DFT results

1. strontium vanadium oxide SrV2O5 in Pmmn, orthorhombic, (101) slab: r2SCAN+U E_ads (H2O, metal/metalloid ion site) -1.26 eV, E_ads (NH3, metal/metalloid ion site) -1.09 eV, adsorption energy difference (H2O minus NH3) at a metal or metalloid cation site -0.17 eV
2. platinum hafnium oxide PtHfO4 in Cmmm, orthorhombic, (010) slab, on: cation: r2SCAN (remark: with the H2O split) E_ads (H2O, metal/metalloid ion site) -1.64 eV, adsorption energy difference (H2O minus NH3) at a metal or metalloid cation site -0.16 eV